DFT results

cubic BaSi2 in #213; r2SCAN meta-GGA; cell volume V (Z = 4) 305.6 Å³
Sr2ZrTiO6 in #123; DFT (PBEsol); volume of the unit cell 129.9 Å³; number of formula units Z 1; volume per atom 12.99 Å³
Hg8SeTe7 in #25; DFT-LDA; cell volume 538.5 Å³; number of formula units Z 1
CaPb2Nb3O9 in P-3m1; DFT (PBEsol); volume of the conventional unit cell (Z = 1) 194.7 Å³
fluorite HfO2; DFT (PBEsol); cell volume V (12 atoms) 126.5 Å³; volume per atom 10.54 Å³
ZnCd3Hg2S4Se2 in #1; HSE06 hybrid DFT; volume of the conventional unit cell (Z = 1) 309.1 Å³
Pt4Ag2InGa in #123; PET-MAD-S 1.6 (machine-learned potential); volume of the unit cell 258.5 Å³; number of atoms in the cell 16
CaSnTe2 in #123; DFT (PBEsol); cell volume V (4 atoms) 125.8 Å³
ZnAu2Al in #123; DFT-LDA; cell volume V 60.90 Å³; number of atoms in the cell 4
RbNbSe2 in #194; r2SCAN+rVV10; unit cell volume 190.1 Å³; number of atoms in the cell 8; volume per atom 23.76 Å³
Hf4IrTl in #123; r2SCAN meta-GGA; unit-cell volume (6 atoms) 123.6 Å³
ThNiSn in P63mc; r2SCAN meta-GGA; unit cell volume (Z = 6) 420.1 Å³
Hf4O3N2 in #12; MACE-MPA-0 (machine-learned potential); cell volume (18 atoms) 227.1 Å³
NaLa12Ag3Ge4S28 in P3; r2SCANh; unit cell volume (48 atoms) 1113 Å³
In5GaN4As2 in #1; r2SCAN meta-GGA; unit-cell volume 218.1 Å³; number of atoms in the cell 12
LiFeSiO4 in Pc; DFT (PBE); volume of the conventional unit cell (Z = 2) 176.4 Å³
BAl3N3P in #38; HSE06 hybrid DFT; cell volume V 176.9 Å³; number of atoms in the cell 16; volume per atom 11.06 Å³
MgSiN2 in #8; SevenNet-l3i5+D3(BJ) (machine-learned potential); conventional cell volume (16 atoms) 170.4 Å³; volume per atom 10.65 Å³
RbIrSe2 in R3m; r2SCAN meta-GGA; unit cell volume (hexagonal axes, 12 atoms) 291.5 Å³
Mg3Cd4HgSe8 in #6; DFT-LDA; volume of the conventional unit cell 427.3 Å³; number of atoms in the cell 16
AgCoO2 in #194; r2SCAN+U; unit-cell volume (16 atoms) 174.4 Å³; volume per atom 10.90 Å³
MgZnCl4 in #115; rev-vdW-DF2; volume of the conventional unit cell 149.4 Å³; number of formula units Z 1
MgPtNbO6 in #102; r2SCAN meta-GGA; conventional cell volume (Z = 2) 201.2 Å³
Mn3NiPt4 in #139; r2SCAN meta-GGA; cell volume V (16 atoms) 228.3 Å³; volume per atom 14.27 Å³